r²SCAN+rVV10 run on Au2TlBi4 in P42/mnm finished: cell volume = 399.7 Å³, number of atoms in the cell = 14, volume per atom = 28.55 Å³
optB88-vdW run on Cu₂STe in No. 8 finished: volume of the conventional unit cell = 172.1 Å³, number of formula units Z = 2
SevenNet-l3i5 (machine-learned potential) run on W₄GeSi₇ in No. 25 finished: unit-cell volume = 167.4 Å³, number of formula units Z = 1
LAK run on GeTiO4 in Cmmm finished: unit cell volume = 122.0 Å³, number of formula units Z = 2
PET-OMat-S (machine-learned potential) run on α-Bi₂O₃ finished: unit-cell volume = 342.4 Å³, number of formula units Z = 4
SevenNet-l3i5 (machine-learned potential) run on TiSiC₂ in No. 186 finished: unit cell volume = 95.10 Å³, number of formula units Z = 2, volume per atom = 11.89 Å³
r²SCAN+rVV10 run on MnSeO4 in Cmcm finished: unit cell volume (Z = 4) = 307.2 Å³
DFT (r2SCAN) run on Sc₂SnGe in No. 12 finished: unit cell volume = 1780 Å³, number of formula units Z = 20
PET-OMAD-S (machine-learned potential) run on ScRh₆C₂Se₂ in No. 6 finished: unit cell volume (Z = 1) = 152.9 Å³
r²SCAN+rVV10 run on SnSb₂Se₃S in No. 11 finished: cell volume V = 383.2 Å³, number of formula units Z = 2
DFT (PBEsol) run on WGeSi in Cm finished: unit-cell volume = 339.5 Å³, number of formula units Z = 8, volume per atom = 14.15 Å³
PBE+D3(BJ) run on VMoSSe3 in P3m1 finished: volume of the unit cell = 113.0 Å³, number of formula units Z = 1